DFT results

formula  symmetry  method  result  expt.
Pu4Fe3Al16  P4/mmm  r²SCAN  distance to the convex hull 19 meV per atom; atomisation energy per atom 4.02 eV per atom; DOS at the Fermi level 0.54 per eV per atom; γ_bare 29.2 mJ/(mol K²); calculated density 6.41 g/cm^3; formation energy with SOC -0.357 eV per atom  -
monoclinic Au8Sn3Bi3  C2/m  r²SCAN  distance to the convex hull 54 meV per atom; atomisation energy per atom 3.15 eV per atom; DOS at the Fermi level 0.39 per eV per atom; γ_bare 12.9 mJ/(mol K²); calculated density 12.73 g/cm^3; formation energy with SOC 0.010 eV per atom  -
Cr2RhTe6  P-31m  r2SCAN+rVV10  distance to the convex hull 54 meV per atom; atomisation energy per atom 3.52 eV per atom; DOS at the Fermi level 0.48 per eV per atom; γ_bare 10.26 mJ/(mol K²); calculated density 7.05 g/cm^3; formation energy with SOC -0.372 eV per atom  -
tetragonal Cu2AuGa  I-4m2  r²SCAN  distance to the convex hull 22 meV per atom; atomisation energy per atom 3.61 eV per atom; DOS at the Fermi level 0.30 per eV per atom; γ_bare 2.88 mJ/(mol K²); calculated density 11.84 g/cm^3; formation energy with SOC -0.114 eV per atom  -
monoclinic Ta2MoSe6  C2/m  r2SCAN+rVV10  distance to the convex hull 50 meV per atom; atomisation energy per atom 5.15 eV per atom; DOS at the Fermi level 0.29 per eV per atom; γ_bare 6.12 mJ/(mol K²); calculated density 7.79 g/cm^3; formation energy with SOC -0.830 eV per atom  -
orthorhombic Nb2NiIr5  Amm2  r²SCAN  distance to the convex hull 25 meV per atom; atomisation energy per atom 7.24 eV per atom; DOS at the Fermi level 0.51 per eV per atom; γ_bare 9.68 mJ/(mol K²); calculated density 17.3 g/cm^3; formation energy with SOC -0.594 eV per atom  -
monoclinic NiAgSb4  P2_1/c  r²SCAN  distance to the convex hull 100 meV per atom; atomisation energy per atom 2.95 eV per atom; DOS at the Fermi level 0.53 per eV per atom; γ_bare 7.50 mJ/(mol K²); calculated density 7.85 g/cm^3; formation energy with SOC 0.004 eV per atom  -
monoclinic Sr6Bi2PSe  P2_1/c  r2SCAN+rVV10  distance to the convex hull 88 meV per atom; atomisation energy per atom 3.62 eV per atom; DOS at the Fermi level 0.27 per eV per atom; γ_bare 6.3 mJ/(mol K²); calculated density 4.74 g/cm^3; formation energy with SOC -1.310 eV per atom  -
tetragonal Mn2CrGa  P4/mmm  r²SCAN  distance to the convex hull 38 meV per atom; atomisation energy per atom 3.31 eV per atom; DOS at the Fermi level 0.45 per eV per atom; γ_bare 4.24 mJ/(mol K²); calculated density 6.64 g/cm^3  -
tetragonal Hf8Ti2FeSb5  I422  r²SCAN  distance to the convex hull 0.0 meV per atom; atomisation energy per atom 5.40 eV per atom; DOS at the Fermi level 0.66 per eV per atom; γ_bare 25.1 mJ/(mol K²); calculated density 11.24 g/cm^3; formation energy with SOC -0.544 eV per atom  -
trigonal Ti8Si2C3N3  P-3m1  r²SCAN  distance to the convex hull 45 meV per atom; atomisation energy per atom 6.53 eV per atom; DOS at the Fermi level 0.31 per eV per atom; γ_bare 11.5 mJ/(mol K²); calculated density 4.79 g/cm^3  -
rhombohedral V3WTe7Se  R3m  r2SCAN+rVV10  distance to the convex hull 125 meV per atom; atomisation energy per atom 4.00 eV per atom; DOS at the Fermi level 0.11 per eV per atom; γ_bare 3.1 mJ/(mol K²); calculated density 7.18 g/cm^3; formation energy with SOC -0.366 eV per atom  -
orthorhombic Y2Co  Pnma  r²SCAN  distance to the convex hull 118 meV per atom; atomisation energy per atom 4.28 eV per atom; DOS at the Fermi level 1.07 per eV per atom; γ_bare 7.56 mJ/(mol K²); calculated density 5.60 g/cm^3  -
orthorhombic CaPd5Si3  Pnma  r²SCAN  distance to the convex hull 0.0 meV per atom; atomisation energy per atom 4.84 eV per atom; DOS at the Fermi level 0.36 per eV per atom; γ_bare 7.65 mJ/(mol K²); calculated density 7.66 g/cm^3  -
trigonal Ba3Sr6Zn  P-3m1  r²SCAN  distance to the convex hull 30 meV per atom; atomisation energy per atom 1.86 eV per atom; DOS at the Fermi level 0.64 per eV per atom; γ_bare 15.2 mJ/(mol K²); calculated density 2.95 g/cm^3  -
Y3Rh4Zn  R-3m  r²SCAN  distance to the convex hull 38 meV per atom; atomisation energy per atom 5.21 eV per atom; DOS at the Fermi level 0.32 per eV per atom; γ_bare 6.00 mJ/(mol K²); calculated density 8.49 g/cm^3  -
tetragonal K2CrVN4  I-4  r²SCAN  distance to the convex hull 21 meV per atom; atomisation energy per atom 4.36 eV per atom; DOS at the Fermi level 0.21 per eV per atom; γ_bare 3.92 mJ/(mol K²); calculated density 3.12 g/cm^3  -
orthorhombic Ca2Hg  Pnma  r²SCAN  distance to the convex hull 0.0 meV per atom; atomisation energy per atom 1.99 eV per atom; DOS at the Fermi level 0.81 per eV per atom; γ_bare 5.70 mJ/(mol K²); calculated density 4.98 g/cm^3; formation energy with SOC -0.503 eV per atom  formation enthalpy = -120 kJ/mol, or -0.415 eV/atom (298 K, Knudsen effusion mass spectrometry)
tetragonal TaGa2  I4_1/amd  r²SCAN  distance to the convex hull 83 meV per atom; atomisation energy per atom 4.72 eV per atom; DOS at the Fermi level 0.25 per eV per atom; γ_bare 1.80 mJ/(mol K²); calculated density 11.11 g/cm^3; formation energy with SOC -0.168 eV per atom  -
monoclinic Mg2V4O9  C2/c  r²SCAN  distance to the convex hull 23 meV per atom; atomisation energy per atom 5.92 eV per atom; DOS at the Fermi level 0.24 per eV per atom; γ_bare 8.5 mJ/(mol K²); calculated density 4.44 g/cm^3  -
orthorhombic YNiGe2  Cmcm  r²SCAN  distance to the convex hull 0.0 meV per atom; atomisation energy per atom 4.88 eV per atom; DOS at the Fermi level 0.40 per eV per atom; γ_bare 3.72 mJ/(mol K²); calculated density 6.91 g/cm^3  -
tetragonal BaNb5O8  P4/m  r²SCAN  distance to the convex hull 0.0 meV per atom; atomisation energy per atom 6.79 eV per atom; DOS at the Fermi level 0.13 per eV per atom; γ_bare 4.3 mJ/(mol K²); calculated density 6.71 g/cm^3  -
cubic Ta2Rh6B  Fm-3m  r²SCAN  distance to the convex hull 3 meV per atom; atomisation energy per atom 6.71 eV per atom; DOS at the Fermi level 0.53 per eV per atom; γ_bare 11.25 mJ/(mol K²); calculated density 13.32 g/cm^3; formation energy with SOC -0.626 eV per atom  -
Sr2CoRhO6  C2/m  r2SCAN+U  distance to the convex hull 0.0 meV per atom; DOS at the Fermi level 0.23 per eV per atom; γ_bare 5.3 mJ/(mol K²); calculated density 6.03 g/cm^3  -
orthorhombic Y3Ge7  Cmmm  r²SCAN  distance to the convex hull 89 meV per atom; atomisation energy per atom 4.48 eV per atom; DOS at the Fermi level 0.29 per eV per atom; γ_bare 6.8 mJ/(mol K²); calculated density 6.22 g/cm^3  -
orthorhombic Sc6Ir5Cu  Immm  r²SCAN  distance to the convex hull 0.0 meV per atom; atomisation energy per atom 6.30 eV per atom; DOS at the Fermi level 0.39 per eV per atom; γ_bare 10.9 mJ/(mol K²); calculated density 10.78 g/cm^3; formation energy with SOC -0.979 eV per atom  -
orthorhombic VCr5Ir6  Immm  r²SCAN  distance to the convex hull 2 meV per atom; atomisation energy per atom 5.71 eV per atom; DOS at the Fermi level 0.90 per eV per atom; γ_bare 25.3 mJ/(mol K²); calculated density 14.86 g/cm^3; formation energy with SOC -0.307 eV per atom  -
orthorhombic Pd6Zn5As  Immm  r²SCAN  distance to the convex hull 67 meV per atom; atomisation energy per atom 3.39 eV per atom; DOS at the Fermi level 0.32 per eV per atom; γ_bare 9.2 mJ/(mol K²); calculated density 10.09 g/cm^3  -
monoclinic Ca3Zn3Al  C2/m  r²SCAN  distance to the convex hull 18 meV per atom; atomisation energy per atom 2.32 eV per atom; DOS at the Fermi level 0.55 per eV per atom; γ_bare 9.10 mJ/(mol K²); calculated density 3.36 g/cm^3  -
monoclinic Sr2AgAu6Ga  C2/m  r²SCAN  distance to the convex hull 84 meV per atom; atomisation energy per atom 3.46 eV per atom; DOS at the Fermi level 0.31 per eV per atom; γ_bare 7.4 mJ/(mol K²); calculated density 10.77 g/cm^3; formation energy with SOC -0.482 eV per atom  -
orthorhombic Rh5Pt  Cmmm  r²SCAN  distance to the convex hull 0.0 meV per atom; atomisation energy per atom 5.50 eV per atom; DOS at the Fermi level 1.35 per eV per atom; γ_bare 19.08 mJ/(mol K²); calculated density 14.05 g/cm^3; formation energy with SOC -0.019 eV per atom  -
tetragonal V2Co5GaB2  P4/mbm  r²SCAN  distance to the convex hull 99 meV per atom; atomisation energy per atom 5.13 eV per atom; DOS at the Fermi level 0.88 per eV per atom; γ_bare 20.8 mJ/(mol K²); calculated density 8.03 g/cm^3  -